Simulation summary

We ran DFT-r2SCAN on Mn3Co (Immm) and found that its logarithmic derivative of the magnetic moment with respect to volume is 0.67 and its bulk modulus of elasticity is 113 GPa. When La₄Ag₂ZnAl (#166) is calculated with DFT-r2SCAN, the logarithmic derivative of the magnetic moment with respect to volume is -2.60 and the bulk modulus of elasticity is 51.1 GPa. We ran DFT-r2SCAN on V4Ru5Zn (P4/mmm) and found that its logarithmic derivative of the magnetic moment with respect to volume is 5.31 and its bulk modulus of elasticity is 243 GPa. When Sr₂Ti₂O₅ (#12) is calculated with r²SCAN+U, the logarithmic derivative of the magnetic moment with respect to volume is 1.07 and the bulk modulus of elasticity is 122 GPa. When Hf₂FeIn (#123) is calculated with DFT-r2SCAN, the logarithmic derivative of the magnetic moment with respect to volume is 1.43 and the bulk modulus of elasticity is 120 GPa. When Mn₃IrSi (#198) is calculated with DFT-r2SCAN, the logarithmic derivative of the magnetic moment with respect to volume is 0.71 and the bulk modulus of elasticity is 145 GPa. When TaV2Al (P4/mmm) is calculated with DFT-r2SCAN, the logarithmic derivative of the magnetic moment with respect to volume is 1.62 and the bulk modulus of elasticity is 144 GPa. We ran DFT-r2SCAN on ordered Ba₁.₅Ca₀.₅Zn (#99) and found that its logarithmic derivative of the magnetic moment with respect to volume is 2.62. When Sc₃Mg₂Ni₂ (#65) is calculated with DFT-r2SCAN, the logarithmic derivative of the magnetic moment with respect to volume is 0.86 and the bulk modulus of elasticity is 63.8 GPa. When Ti₃Si (#86) is calculated with DFT-r2SCAN, the logarithmic derivative of the magnetic moment with respect to volume is 3.08 and the bulk modulus of elasticity is 132 GPa. We ran r²SCAN+U on Co₂ZrGe₄O₁₂ (#125) and found that its logarithmic derivative of the magnetic moment with respect to volume is 0.02 and its bulk modulus of elasticity is 149 GPa. When Ba₆IrAg (#163) is calculated with DFT-r2SCAN, the logarithmic derivative of the magnetic moment with respect to volume is -0.02 and the bulk modulus of elasticity is 11.6 GPa.